- Zn2Hg3Cd3Se8 [Cmm2], neutral Zn-site vacancy (V_{Zn}) (site 1 of 2), 32-atom cell, from the pure elements: r2SCAN meta-GGA ΔEf 3.4 eV
- In2Mg4O7 [P-1]: r2SCAN meta-GGA cell volume per atom 11 Å3/atom
- ZnZr [Pnma]: r2SCAN meta-GGA unscreened Drude plasma energy 2.63 eV, minimum Drude plasma frequency over polarization directions 2.46 eV, lowest plasmon energy 14.99 eV, solar energy absorption of an opaque layer 44 %, visible light transmittance of a 10 nm film 23 %, width of the hyperbolic frequency range 0.00 eV
- CuPd2Ni [P4/mmm]: r2SCAN meta-GGA cell volume per atom 13 Å3/atom
- AlB3N3As [Pm]: DFT (PBEsol) electronic DOS in a window of about ±0.2 eV centered on the Fermi energy 0.144 states/eV per atom
- GaRh3 [P6_3/mmc]: HSE06 hybrid DFT cell volume per atom 14 Å3/atom
- ordered CaSn0.5Ge0.5 [P2_1/m]: r2SCAN meta-GGA DOS at EF with SOC 0.38 per eV per atom
- Al4ThC4 [I4/m], p-type carriers: HSE06 + spin-orbit coupling maximum S²σ/τ at 300 K 10 ×10¹⁰ W/(m K² s), maximum S²σ/τ at 600 K 33 ×10¹⁰ W/(m K² s), maximum S²σ/τ at 900 K 59 ×10¹⁰ W/(m K² s)